First-principles data

Q: What does r2SCAN+rVV10 give for monoclinic Sb2 Sn1 Zn2 (C2/m)?
A: The unit cell volume (Z = 4) is 555.2 Å³.

Q: What does DFT-r2SCAN give for cubic Ba6 Mg23 (Fm-3m)?
A: The unit-cell volume is 3521 Å³ and the number of formula units Z is 4.